Crystal; Symmetry; Method; Remark; Result
cubic Nb3Sb2Te5; I-43m; DFT-HSE06; -; "calculated Eg^dir 1.49 eV; calculated band gap including spin-orbit coupling 1.16 eV; calculated smallest direct gap including spin–orbit coupling (SOC) 1.39 eV"
tetragonal ordered ZnTe0.5S0.5; P-4m2; r2SCAN+rVV10; -; calculated Eg^dir 1.20 eV
triclinic C12H13N3S; P-1; DFT-HSE06; -; "calculated Eg^dir 3.66 eV; calculated band gap including spin-orbit coupling 3.65 eV"
monoclinic Co(H2PO4)2·2H2O; P21/c; DFT-HSE06; -; calculated Eg^dir 5.12 eV
orthorhombic zinc rhodium oxide (ZnRh4O8); Imm2; DFT-HSE06; -; "calculated Eg^dir 0.92 eV; mass per unit volume 6.58 g/cm³; energy above the lowest-energy combination of other phases 97 meV/atom"
CoMnIO6; P-31c; DFT-HSE06; -; "calculated Eg^dir 3.42 eV; calculated band gap including spin-orbit coupling 3.37 eV"
SmBrClF; R3m; DFT-HSE06; 4f levels left out; calculated Eg^dir 5.29 eV
rhombohedral ScSb3Te6; R-3m; HSE06+D3; -; "calculated Eg^dir 0.73 eV; calculated band gap including spin-orbit coupling 0.63 eV; mass per unit volume 6.53 g/cm³; energy above the lowest-energy combination of other phases 11 meV/atom"